Q: What does r²SCAN give for rhombohedral Zn₂SSe (R-3m, rhombohedral)?
A: The cell volume (hexagonal axes) is 209.9 Å³ and the number of formula units Z is 3.

Q: What does GGA-PBEsol give for half-Heusler MgAuSn (F-43m)?
A: The cell volume (Z = 4) is 264.3 Å³.

Q: What does HSE give for orthorhombic MgP₂O₆ (C222, orthorhombic)?
A: The cell volume is 259.7 Å³ and the number of atoms in the cell is 18.

Task: estimate the r²SCAN result for tetragonal MgFeSn₄ (I4/mcm, tetragonal).
Answer: cell volume (Z = 4) 531.1 Å³

Task: estimate the r²SCAN result for triclinic BaLaTaO₅ (P-1, triclinic).
Answer: cell volume 1190 Å³ and number of atoms in the cell 80

Q: What does PET-OMat-S (machine-learned potential) give for GdBi (Fm-3m)?
A: The cell volume is 264.5 Å³ and the number of formula units Z is 4.

Q: What does r2SCAN+D3(BJ) give for CSe2 (R-3m)?
A: The cell volume (hexagonal axes) is 269.7 Å³ and the number of formula units Z is 3.

Task: estimate the SevenNet-0 (machine-learned potential) result for tetragonal TaPt₈ (I4/mmm, tetragonal).
Answer: cell volume 285.5 Å³, number of atoms in the cell 18 and volume per atom 15.86 Å³

Q: What does r²SCAN give for tetragonal KAu₄In₂ (I4/mmm, tetragonal)?
A: The cell volume (Z = 2) is 301.7 Å³.

Q: What does PET-OMat-S (machine-learned potential) give for hexagonal PuF₃ (P6₃/mmc, hexagonal)?
A: The cell volume is 108.0 Å³ and the number of atoms in the cell is 8.

Task: estimate the GGA-PBE result for Mn3Ni6InGa2 (P-3m1).
Answer: cell volume (Z = 1) 153.5 Å³

Q: What does HSE give for trigonal Li₃(CN₂)(OCN) (P3m1, trigonal)?
A: The cell volume is 104.6 Å³ and the number of formula units Z is 1.